We ran r2SCAN+DMFT at 600 K with a fixed double counting, paramagnetic on AlTi4Mo16S32 in #215 (double counting: fixed, bands: r2scan, kelvin: 600) and found that its energy gap from paramagnetic DMFT is 0.0 eV, its maximum persistent local moment μ_loc (one Cartesian component, paramagnetic DMFT) is 0.79 μB and its maximum DMFT instantaneous local moment √⟨m_z²⟩ is 1.67 μB.
We ran r2SCAN+rVV10 with HSE06 band edges on monolayer SnO on IrTe2 (remark: this method failed a lab check: a barrier's change between two contacts, against spectra) and found that its electron injection barrier is 2.253 eV and its hole injection barrier is 1.735 eV.
When a neutral Te self-interstitial (Te_i) in HfZrTa2Te8 in #164 (36-atom supercell) is calculated with HSE06+D3(BJ) (remark: doubtful: the cells may differ in a second way, such as a distortion that only some of them made, so their differences needn't come from the stated change), the electronic density of states near the Fermi level (within about 0.4 eV) is 0.284 states/eV per atom.
We ran r2SCAN meta-GGA on Ba2Mg4In3Al in #115 and found that its wavelength of the reflectance dip is 740 nm and its reflectivity at the bottom of the spectral dip is 45 %.